Q: What does r2SCAN+rVV10 give for MgSb2O6(001) with a Fe(100) overlayer?
A: The shortest film–substrate distance is 1.98 Å and the interface dipole Δ is -1.68 eV.

Task: estimate the DFT-r2SCAN result for Ag6Si2O7 (C2/m).
Answer: hull distance 23 meV per atom, atomization energy per atom 4.38 eV atom⁻¹ and mass per unit volume 6.35 g/cm^3
Experiment gives Ag6Si2O7 (monoclinic, P2/c) a density of 6.58 g/cm³ (single crystal).

Q: What does DFT-r2SCAN give for Sc6P2S (P2_1/c)?
A: The bulk modulus K is 79 GPa.

Task: estimate the r2SCAN+rVV10 result for Cs2TiCu2Po4 (C222).
Answer: cell volume per atom 34.1 Å³/atom

Q: What does DFT-r2SCAN give for Zn3CdCs2F12 (R-3m)?
A: The electric field gradient Vzz at Zn is -0.60 ×10²¹ V/m², the η of the EFG at Zn is 0.09, the absolute value of eQV_zz/h at the zinc nucleus is 1.77 MHz and the max. NQR freq. (Zn) is 0.529 MHz.

Task: estimate the r2SCAN+rVV10 result for TlCsBr2 (R-3m).
Answer: electric field gradient Vzz at Cs -3.38 ×10²¹ V/m², η of the EFG at Cs 0.00, absolute value of eQV_zz/h at the cesium nucleus 0.280 MHz, max. NQR freq. (Cs) 0.060 MHz, electric field gradient Vzz at Tl 2.65 ×10²¹ V/m² and η of the EFG at Tl 0.00

Task: estimate the DFT-HSE06 result for Tl2NbBr6 (P21/c).
Answer: calculated smallest direct band-gap energy Eg,dir 1.36 eV

Q: What does r2SCAN with spin–orbit coupling give for Ba3As2S8 (P21/c)?
A: The valence-band spin-splitting energy is 0.00 meV, the valence-band spin-splitting coefficient α is 0.00 eV Å, the CB spin splitting is 0.00 meV and the k-linear conduction-band spin-splitting coefficient is 0.00 eV Å.